Computed values

[r2SCAN+rVV10] Ba₂NiRh (R3m, No. 160): logarithmic volume derivative of the magnetic moment = -1.21, incompressibility K = 17.7 GPa
[DFT-r2SCAN] Ta₄Nb₅V (P4/mmm, No. 123): logarithmic volume derivative of the magnetic moment = 5.09, incompressibility K = 172 GPa
[r2SCAN+rVV10] CrP₂S₇ (C2, No. 5): logarithmic volume derivative of the magnetic moment = 0.28, incompressibility K = 16.5 GPa
[DFT-r2SCAN] Ti₄VFe (C2/m, No. 12): logarithmic volume derivative of the magnetic moment = 3.90, incompressibility K = 114 GPa
[DFT-r2SCAN] CrV₂S₄ (C2/m, No. 12): logarithmic volume derivative of the magnetic moment = 0.68, incompressibility K = 83.0 GPa
[DFT-r2SCAN] CoPd₂Au (P4/mmm, No. 123): logarithmic volume derivative of the magnetic moment = -0.03, incompressibility K = 160 GPa
[DFT-r2SCAN] MnAu₃Zn₂ (P4/mmm, No. 123): logarithmic volume derivative of the magnetic moment = 0.31, incompressibility K = 129 GPa
[DFT-r2SCAN] V₆AuGa (Pm-3, No. 200): logarithmic volume derivative of the magnetic moment = 3.60, incompressibility K = 147 GPa
[DFT-r2SCAN] V₃Rh₂Pt (Imma, No. 74): logarithmic volume derivative of the magnetic moment = 5.99, incompressibility K = 226 GPa
[DFT-r2SCAN] Ba₈In₂Si (C2/m, No. 12): logarithmic volume derivative of the magnetic moment = 1.39, incompressibility K = 15.0 GPa
[DFT-r2SCAN] Zr2Mn2In (Cmmm): logarithmic volume derivative of the magnetic moment = 0.66, incompressibility K = 86.3 GPa
[r2SCAN+U] MnPdIrO₆ (P-31c, No. 163): logarithmic volume derivative of the magnetic moment = 1.22, incompressibility K = 101 GPa
[DFT-r2SCAN] LaCo₄Zn₈ (I4/mmm, No. 139): logarithmic volume derivative of the magnetic moment = 0.85, incompressibility K = 104 GPa
[DFT-r2SCAN] Sr₂Co₂Ge₂N (C2/m, No. 12): logarithmic volume derivative of the magnetic moment = 1.63, incompressibility K = 59.5 GPa
[DFT-r2SCAN] Ti₂FeCoIr₂Ga₂ (P-4m2, No. 115): logarithmic volume derivative of the magnetic moment = 1.19, incompressibility K = 221 GPa
[DFT-r2SCAN] Sc₅Co₄Ag (P4/mmm, No. 123): logarithmic volume derivative of the magnetic moment = 1.78, incompressibility K = 94.7 GPa
[r2SCAN+rVV10] La6CuSb2 (P-62m): logarithmic volume derivative of the magnetic moment = 2.30, incompressibility K = 45.4 GPa
[DFT-r2SCAN] HoGa (Cmcm, No. 63) (remark: 4f moments left out): logarithmic volume derivative of the magnetic moment = -0.37, incompressibility K = 75.2 GPa
[DFT-r2SCAN] V2Pd4Au3 (C2/m): logarithmic volume derivative of the magnetic moment = 1.31, incompressibility K = 163 GPa
[DFT-r2SCAN] NbFe₄B₂ (Cmmm, No. 65): logarithmic volume derivative of the magnetic moment = 0.91
[DFT-r2SCAN] Mn5GaS8 (F-43m): logarithmic volume derivative of the magnetic moment = 0.47, incompressibility K = 75.6 GPa
[r2SCAN+U] Mn₃O₅F (C2/m, No. 12): logarithmic volume derivative of the magnetic moment = 0.49, incompressibility K = 204 GPa
[DFT-r2SCAN] Sr₁₃Mg₂ (P-1, No. 2): logarithmic volume derivative of the magnetic moment = 0.02, incompressibility K = 13.0 GPa
[DFT-r2SCAN] V₂Pd₃Pt (Pmm2, No. 25): logarithmic volume derivative of the magnetic moment = 2.91, incompressibility K = 191 GPa